Computed values

1. WO3 [Im-3]: HSE06 calculated smallest direct band-gap energy E$_g$,dir 2.07 eV, calculated band gap including spin-orbit coupling 1.89 eV, calculated smallest direct gap including spin–orbit coupling (SOC) 1.89 eV [experiment: WO3 (P21/c): smallest direct gap 3.5 eV (direct optical gap, photoelectrochemical); WO3 (phase not stated): band gap 2.8 eV (indirect, approximate)]
2. Hg$_2$GeS [R3m, no. 160]: r2SCAN+rVV10 calculated smallest direct band-gap energy E$_g$,dir 1.06 eV, calculated band gap including spin-orbit coupling 0.45 eV
3. W$_3$FeLi$_4$O$_{12}$ [P2, no. 3]: HSE06 calculated smallest direct band-gap energy E$_g$,dir 2.18 eV, calculated band gap including spin-orbit coupling 2.06 eV
4. AlMnLiO$_4$ [Imma, no. 74]: HSE06 calculated smallest direct band-gap energy E$_g$,dir 4.13 eV
5. Rb2UZrO6 [Fm-3m]: HSE06 calculated smallest direct band-gap energy E$_g$,dir 3.77 eV, calculated band gap including spin-orbit coupling 3.45 eV, calculated smallest direct gap including spin–orbit coupling (SOC) 3.52 eV
6. AuAgC$_4$S$_4$O$_{12}$F$_{12}$ [C2/c, no. 15]: HSE06 calculated smallest direct band-gap energy E$_g$,dir 2.04 eV, calculated band gap including spin-orbit coupling 2.01 eV, calculated smallest direct gap including spin–orbit coupling (SOC) 2.04 eV
7. TiLi$_2$Cl$_6$ [P-31m, no. 162]: HSE06 calculated smallest direct band-gap energy E$_g$,dir 3.44 eV
8. ordered ZnSn$_{0.5}$Si$_{0.5}$As$_2$ [I-4, no. 82]: HSE06 calculated smallest direct band-gap energy E$_g$,dir 1.37 eV, calculated band gap including spin-orbit coupling 1.26 eV, calculated smallest direct gap including spin–orbit coupling (SOC) 1.26 eV
9. SnRb$_4$CsP$_3$ [P2$_1$/c, no. 14]: HSE06 calculated smallest direct band-gap energy E$_g$,dir 1.56 eV
10. Tl$_2$OHBr [P2$_1$/m, no. 11]: r2SCAN+rVV10 calculated smallest direct band-gap energy E$_g$,dir 2.27 eV, calculated band gap including spin-orbit coupling 1.84 eV
11. FeTe$_2$O$_5$Br [P2$_1$/c, no. 14]: r2SCAN+U+rVV10 calculated smallest direct band-gap energy E$_g$,dir 2.14 eV, calculated band gap including spin-orbit coupling 2.07 eV
12. Hg$_4$GeS$_6$ [Cc, no. 9]: HSE06 calculated smallest direct band-gap energy E$_g$,dir 1.13 eV, calculated band gap including spin-orbit coupling 1.12 eV, calculated smallest direct gap including spin–orbit coupling (SOC) 1.12 eV